{"formula": "1L-HfSSe/1L-WSi2N4", "xc": "r2SCAN+rVV10 with HSE06 band edges", "remark": "this method failed a lab check: barrier for holes", "hole barrier from the lower sheet into the upper [eV]": 0.528}
{"formula": "1L-MoTeS/1L-Mo0.25W0.75Se2", "xc": "r2SCAN+rVV10 with HSE06 band edges", "remark": "this method failed a lab check: barrier for holes", "hole barrier from the lower sheet into the upper [eV]": 0.854}
{"formula": "1L-PtTe2/1L-WSSe", "xc": "r2SCAN+rVV10 with HSE06 band edges", "remark": "this method failed a lab check: barrier for holes", "hole barrier from the lower sheet into the upper [eV]": -0.678}
{"formula": "HfSeS on Mo0.25W0.75Te2", "xc": "r2SCAN+rVV10 with HSE06 band edges", "remark": "unreliable, as it has next to no gap; this method failed a lab check: barrier for holes", "hole barrier from the lower sheet into the upper [eV]": 1.229}
{"formula": "1L-CdCl2/1L-HfSe3", "xc": "r2SCAN+rVV10 with HSE06 band edges", "remark": "this method failed a lab check: barrier for holes", "hole barrier from the lower sheet into the upper [eV]": 3.26}